DFT results

calcium palladium boride (Ca2Pd6B) [P4/mmm, No. 123] | r²SCAN | nearest neighbours (Pd–B) 2.08 Å | nearest neighbours (Pd–Pd) 2.86 Å | nearest neighbours (Ca–Pd) 2.87 Å
scandium ruthenium antimonide (Sc4RuSb) [P21/m, No. 11] | r²SCAN | electrons per atom (filled shells, Sb 5p) 4.0 | band centre from the Fermi level (filled shells, Sb 5p) -3.54 eV
AgGa2Sn intermetallic [C2/c, No. 15] | r²SCAN | states at the Fermi level 0.34 per eV per atom
rubidium actinium selenide (RbAcSe2) [R-3m, No. 166] | HSE | calculated band gap 3.29 eV